| Formula | Symmetry | Method | Result |
|---|---|---|---|
| PdPt2Pb2 | R-3m | r²SCAN | unit cell volume (hexagonal axes, 15 atoms) 317.3 Å³ |
| V6Pd2CuAu | Amm2 | vdW-DF2 | cell volume (20 atoms) 304.0 Å³ |
| NbRuCoPt | Pmmm | GGA-PBEsol | conventional cell volume (4 atoms) 54.80 Å³ |
| SrCuGaN | P4/nmm, tetragonal | optB88-vdW | unit cell volume 142.0 Å³; number of formula units Z 2 |
| AuAg₂CuIn₁₂ | Pmm2, orthorhombic | GGA-PBEsol | volume of the unit cell (Z = 1) 381.1 Å³ |
| CuAuAgIn | I4̄m2, tetragonal | r²SCAN | unit cell volume (8 atoms) 135.1 Å³ |
| FeVO₃ | C2/m, monoclinic | r2SCAN+rVV10 | unit cell volume 202.0 Å³; number of formula units Z 4; volume per atom 10.10 Å³ |
| Sc2Hf2ZrSi3 | Cmcm | r²SCAN | cell volume 609.3 Å³; number of atoms in the cell 32; volume per atom 19.04 Å³ |
| Hf₂Ti₂S₇Se | Cm, monoclinic | GGA-PBEsol | unit cell volume 497.9 Å³; number of formula units Z 2 |
| ordered BaTi₀.₅Zr₀.₅O₃ | P4/mmm, tetragonal | AM05 | volume of the conventional unit cell 136.1 Å³; number of atoms in the cell 10 |
| Ta₂VCN₂ | Ama2, orthorhombic | HSE | volume of the unit cell 259.0 Å³; number of atoms in the cell 24 |
| ErPd₃S₄ | Pm3̄n, cubic | r²SCAN | unit cell volume 294.2 Å³; number of atoms in the cell 16 |
| Ba6NaCd2In3 | Immm | GGA-PBEsol | unit cell volume (24 atoms) 887.7 Å³ |
| Mg₂SnGeO₆ | R3, rhombohedral | GGA-PBE | volume of the conventional unit cell (hexagonal axes) 325.6 Å³; number of formula units Z 3; volume per atom 10.85 Å³ |
| ordered In₀.₅Al₀.₅As₀.₇₅Sb₀.₂₅ | Amm2, orthorhombic | GGA-PBEsol | volume of the conventional unit cell (16 atoms) 430.0 Å³; volume per atom 26.87 Å³ |
| In₃NSb₂ | P3m1, trigonal | HSE | volume of the conventional unit cell (Z = 2) 334.8 Å³ |